With SevenNet-0 (machine-learned potential), we obtain for BaSrMg3O5 (space group No. 44) a cell volume V of 282.1 Å³ and a number of formula units Z of 2.